Calculated properties

MgIrZnSi [P63mc] by r2SCAN -> elastic constant C11 298 GPa, elastic constant C12 153 GPa, elastic constant C13 52.0 GPa, elastic constant C33 207 GPa, elastic constant C44 71.7 GPa
SrNi2S4 [P21/m] by r2SCAN -> elastic constant C11 103 GPa, elastic constant C12 44.7 GPa, elastic constant C13 47.7 GPa, elastic constant C22 129 GPa, elastic constant C23 33.8 GPa, elastic constant C33 73.3 GPa
YCu4Ga [Cmmm] by r2SCAN -> elastic constant C44 49.8 GPa, elastic constant C55 60.7 GPa, elastic constant C66 49.0 GPa
Hf3PtAu2Zn3 [P-62m] by r2SCAN -> elastic constant C11 222 GPa, elastic constant C12 118 GPa, elastic constant C13 137 GPa, elastic constant C33 163 GPa, elastic constant C44 82.8 GPa
HfZrMoCu [F-43m] by r2SCAN -> elastic constant C11 216 GPa, elastic constant C12 116 GPa, elastic constant C44 67.6 GPa
Ni13Pd2 [P-1] by r2SCAN -> elastic constant C45 -2.6 GPa, elastic constant C46 -10.4 GPa, elastic constant C56 11.3 GPa
Ta2Ru3 [I4/mmm] by r2SCAN -> elastic constant C11 376 GPa, elastic constant C12 259 GPa, elastic constant C13 166 GPa, elastic constant C33 363 GPa, elastic constant C44 84.7 GPa, elastic constant C66 127 GPa
ScIrZn2 [I4/mmm] by r2SCAN -> elastic constant C11 199 GPa, elastic constant C12 138 GPa, elastic constant C13 122 GPa, elastic constant C33 167 GPa, elastic constant C44 93.6 GPa, elastic constant C66 58.9 GPa